Formula, Space group, Functional, Remark, Result
La₃Tl₂Ga, "P3̄m1, trigonal", PBEsol, doubtful: it relaxed to a cell whose proportions differ from the given one's by over 8%, cell volume 172.1 Å³; number of formula units Z 1
AuAl₂TiS₅, "Pc, monoclinic", r2SCAN+rVV10, -, conventional cell volume (72 atoms) 1385 Å³
Rb₂HfBrCl₅, "I4mm, tetragonal", r2SCAN+rVV10, -, cell volume V (18 atoms) 520.2 Å³
ScAlN2, P4/mmm, WC, -, cell volume V 39.87 Å³; number of atoms in the cell 4; volume per atom 9.968 Å³
VReBr₆, "P4₂/m, tetragonal", r2SCAN+U+rVV10, -, cell volume 480.5 Å³; number of atoms in the cell 16
YAg8, I4/mmm, PBEsol, -, cell volume (18 atoms) 322.1 Å³; volume per atom 17.89 Å³
Bi₂WO₆, "Cmce, orthorhombic", PET-MAD-S 1.6 (machine-learned potential), -, volume of the conventional unit cell (Z = 4) 484.2 Å³
ordered Sn₀.₅Ge₀.₂₅Si₀.₂₅, "C2/m, monoclinic", r2SCAN, -, cell volume (16 atoms) 447.5 Å³
TlPbAs, P-3m1, r2SCAN+rVV10, -, unit cell volume 176.6 Å³; number of atoms in the cell 6; volume per atom 29.43 Å³
ordered Sn₀.₂₅Si₀.₂₅Ge₀.₅, "Cm, monoclinic", WC, -, cell volume 401.3 Å³; number of atoms in the cell 16
La₃AsO₆, "R3̄, rhombohedral", r2SCAN, -, cell volume (hexagonal axes) 1005 Å³; number of atoms in the cell 60; volume per atom 16.75 Å³
Pt₅Zn₂Ge, "Pbam, orthorhombic", r2SCAN, -, unit cell volume (16 atoms) 234.7 Å³
TiNb₅C₃N₃, "Cm, monoclinic", PET-MAD-S 1.6 (machine-learned potential), -, unit cell volume 262.5 Å³; number of atoms in the cell 24; volume per atom 10.94 Å³
LiSiON, "Pca2₁, orthorhombic", PBE, -, volume of the unit cell (16 atoms) 160.8 Å³
K₄CrS₄, "P4̄2₁c, tetragonal", PBE, -, volume of the conventional unit cell (18 atoms) 543.6 Å³
SrY3Mg2, P6/mmm, PBEsol, -, unit cell volume (Z = 1) 205.1 Å³
Au₂ReBr₆, "P1̄, triclinic", r2SCAN+rVV10, -, cell volume V (Z = 1) 254.3 Å³
AgSi₂P₃, "Cm, monoclinic", r2SCAN, -, cell volume 232.6 Å³; number of atoms in the cell 12; volume per atom 19.38 Å³
Ti₂SbTe, "P3̄m1, trigonal", r2SCAN, -, unit cell volume (8 atoms) 181.3 Å³; volume per atom 22.66 Å³
AgRhS₂, "R3m, rhombohedral", r2SCAN, -, "unit-cell volume (hexagonal axes, Z = 3) 217.9 Å³"
Nb₂O₂F₃, "C2/c, monoclinic", PBEsol, -, unit cell volume (Z = 4) 358.0 Å³; volume per atom 12.79 Å³
ZnHgSSe, "Pmm2, orthorhombic", revPBE, -, cell volume 103.4 Å³; number of formula units Z 1
Ta₄AlW₅, "P4/mmm, tetragonal", HISS+SOC, -, conventional cell volume 164.6 Å³; number of formula units Z 1; volume per atom 16.46 Å³
CuAgP2O4, P1, MACE-MPA-0 (machine-learned potential), -, volume of the unit cell (8 atoms) 125.6 Å³; volume per atom 15.71 Å³